r²SCAN run on Fe6Si2B (P-62m) finished: total spin moment = 13.30 μB/formula unit
HSE06+D3 run on Mg2Ga2Se5 (P-3m1) finished: total spin moment = 0.00 μB/formula unit
r²SCAN run on orthorhombic MoPO₄ (Cmcm) finished: total spin moment = 0.00 μB/formula unit
GGA-PBE run on hexagonal SrCN₃H₃ (P6₃/m) finished: total spin moment = 0.00 μB/formula unit
GGA-PBE run on cubic Ag₃CdNiSe₄ (P-43m) (remark: another spin order may be lower) finished: total spin moment = 1.06 μB/formula unit
r²SCAN run on orthorhombic HoSc₃Se (Pbcm) (remark: 4f moments left out; the magnetic order is undecided) finished: total spin moment = 1.40 μB/formula unit
r²SCAN run on Cr3MnGa2 (P4mm) finished: total spin moment = 0.52 μB/formula unit
RPBE run on cubic perovskite BaRuO₃ finished: total spin moment = 1.8 μB/formula unit
r2SCAN+D3 run on USi2 (I41/amd) finished: total spin moment = 2.39 μB/formula unit
r2SCAN+rVV10 run on Sn5Te7 (C2/m) finished: total spin moment = 0.00 μB/formula unit
r2SCAN+rVV10 run on tetragonal RbAgHgTe₂ (I-4m2) finished: total spin moment = 0.00 μB/formula unit
r2SCAN+U run on cubic Ba₂MgCrO₆ (Fm-3m) finished: total spin moment = 0.00 μB/formula unit
r2SCAN+U run on monoclinic CrWO₃F (C2) finished: total spin moment = 0.00 μB/formula unit
r²SCAN run on monoclinic NiPt (C2/m) finished: total spin moment = 1.17 μB/formula unit
r²SCAN run on hexagonal Mn₂Zn₂Ga₂O₇ (P6₃/mmc) (remark: another spin order may be lower) finished: total spin moment = 9.98 μB/formula unit
HSEsol run on tetragonal Mg₃HgZn₁₂Te₁₆ (I-4m2) finished: total spin moment = 0.00 μB/formula unit
r²SCAN run on rhombohedral CuFe₂S₄ (R3m) finished: total spin moment = 0.00 μB/formula unit
r²SCAN run on tetragonal Ni₇Te₄ (P-4m2) finished: total spin moment = 0.00 μB/formula unit
r²SCAN run on monoclinic NaLi(NO₃)₂ (P2₁/c) finished: total spin moment = 0.00 μB/formula unit
r²SCAN run on monoclinic EuHfF₇ (P2₁) finished: total spin moment = 6.00 μB/formula unit
r²SCAN run on La7Pd3 (P63mc) finished: total spin moment = 0.00 μB/formula unit
vdW-DF2 run on rhombohedral AuNi₂IO₆ (R3) (remark: doubtful: the cells may be in different spin or electronic states, so their differences needn't come from the stated change; another spin order may be lower) finished: total spin moment = 1.96 μB/formula unit
r²SCAN run on hexagonal HfMn₆Ge₆ (P6/mmm) finished: total spin moment = 0.00 μB/formula unit
r²SCAN run on orthorhombic Ti₃PdPt₂Sn₃ (Imm2) finished: total spin moment = 0.00 μB/formula unit